{"compound": "CaV4O9", "space_group": "P4/n", "method": "r2SCAN+U", "density at 300 K [g/cm³]": 3.68, "static bulk modulus [GPa]": 51}